Simulation summary

Within DFT-HSE06, Hf11N12 (P-1) is found to have a calculated electronic band gap of 0.00 eV.